Simulation summary

r2SCAN+rVV10 gives Rb2OsBrCl6 (P-1) a size of the spin moment per osmium atom with spin-orbit interaction included of 1.44 μB.

r²SCAN predicts that Tl₄MnIn₃S₈ (No. 166) has a size of the spin moment per manganese atom with spin-orbit interaction included of 4.03 μB and a spin contribution to the total magnetic moment with SOC of 4.13 μB per formula unit.

r²SCAN gives Li₅ReO₅ (No. 12) a size of the spin moment per rhenium atom with spin-orbit interaction included of 0.76 μB.

r²SCAN gives Sr2CuTeO6 (I4/m) a size of the spin moment per copper atom with spin-orbit interaction included of 0.67 μB.

r2SCAN+U predicts that Cs₂USeBr₅ (No. 107) has a size of the spin moment per uranium atom with spin-orbit interaction included of 1.19 μB and a size of the spin moment per selenium atom with spin-orbit interaction included of 0.12 μB.

r2SCAN+rVV10 predicts that Tl2NpI4Br2 (C2/m) has a size of the spin moment per neptunium atom with spin-orbit interaction included of 2.86 μB.

r2SCAN+rVV10 gives ordered GdOI₀.₅Br₀.₅ (No. 99) a size of the spin moment per gadolinium atom with spin-orbit interaction included of 6.82 μB.